Simulation summary

francium osmium fluoride FrOsF6 (space group R-3m) | r2SCAN+D3(BJ)-ATM (remark: other calculations of this phase find no net moment) | total spin moment per formula unit: 3.00 μB
cesium chromium iron oxide CsCrFe4O7 (space group Cmc21) | r²SCAN (remark: another spin order may be lower) | total spin moment per formula unit: 3.00 μB
lithium palladium rhodium fluoride LiPdRhF6 (space group P-31c) | r²SCAN | total spin moment per formula unit: 0.00 μB
Li2MgHfO4 (space group I-4m2) | r2SCANh | total spin moment per formula unit: 0.00 μB
La-Au-Pb compound LaAuPb (space group P63/mmc) | r²SCAN | total spin moment per formula unit: 0.00 μB
LaPdO3 (space group R-3c) | r²SCAN (remark: the magnetic order is undecided) | total spin moment per formula unit: 0.27 μB
L10 MnNi (space group P4/mmm) | LDA+SOC | total spin moment per formula unit: 0.00 μB
Y2Ni3IrGe4 (space group P4mm) | r²SCAN | total spin moment per formula unit: 0.00 μB
strontium palladium sulfide SrPdS2 (space group P4/mbm) | r²SCAN | total spin moment per formula unit: 0.00 μB
Ag8PbMg16CdGa6S32 (space group P-42m) | r2SCANh | total spin moment per formula unit: 0.00 μB
Fe2GaO2(BO3) (space group Pbam) | r2SCAN+U (remark: the magnetic order is undecided) | total spin moment per formula unit: 4.00 μB
TaV2MoO6 (space group R3) | MS2 (remark: doubtful: the cells may differ in a second way, such as a distortion that only some of them made, so their differences needn't come from the stated change; other calculations of this phase find no net moment) | total spin moment per formula unit: 4.99 μB
cobalt indium oxide Co4InO8 (space group F-43m) | r²SCAN | total spin moment per formula unit: 1.00 μB
cesium lithium antimonide Cs3Li3Sb2 (space group R-3m) | r²SCAN | total spin moment per formula unit: 0.00 μB
In5As4P (space group P21) | r2SCAN+rVV10 | total spin moment per formula unit: 0.00 μB
EuC2 (space group I4/mmm) | HSE12 (remark: other calculations of this phase find no net moment) | total spin moment per formula unit: 7.00 μB
copper beryllium tin telluride Cu2BeSnTe4 (space group Pmn21) | r2SCAN+rVV10 | total spin moment per formula unit: 0.00 μB
NdHfSbO6 (space group P312) | HSE (remark: 4f moments left out) | total spin moment per formula unit: 0.00 μB
niobium zirconium titanium oxide Nb2ZrTiO8 (space group Pmm2) | RPBE+U (remark: another spin order may be lower) | total spin moment per formula unit: 0.80 μB
Ti-Ta compound TiTa3 (space group R3m) | GGA-PBEsol | total spin moment per formula unit: 0.00 μB
GdAuSn (space group P63mc) | r²SCAN | total spin moment per formula unit: 0.00 μB
TlBO3 (space group R-3c) | r2SCAN+rVV10 | total spin moment per formula unit: 0.00 μB
Rh-Ir-Pt compound RhIrPt6 (space group P4/mmm) | r²SCAN | total spin moment per formula unit: 0.00 μB
La-Au-Zn compound LaAu3Zn5 (space group P4/nmm) | r²SCAN | total spin moment per formula unit: 0.00 μB
KBe4SbO7 (space group F-43m) | r²SCAN | total spin moment per formula unit: 0.00 μB
Ni3VO4(AsO4) (space group C2/m) | r2SCAN+U | total spin moment per formula unit: 0.00 μB
Ni2Pd2As3Te2 (space group R3m) | r²SCAN | total spin moment per formula unit: 0.00 μB
CsNpGe2Br8 (space group R-3) | r2SCAN+rVV10 | total spin moment per formula unit: 4.00 μB
Fe-Ga-Zn compound Fe3GaZn2 (space group P4/mmm) | DFT-LDA (remark: doubtful: it relaxed to a cell whose proportions differ from the given one's by over 8%; another spin order may be lower) | total spin moment per formula unit: 4.20 μB
Ni6CoCu2In6 (space group R-3) | SOGGA11 (remark: another spin order may be lower) | total spin moment per formula unit: 2.28 μB
strontium chromium fluoride Sr2CrF6 (space group Immm) | r2SCAN+U | total spin moment per formula unit: 0.00 μB
PdAu2Po3Te3 (space group P31m) | r²SCAN | total spin moment per formula unit: 0.00 μB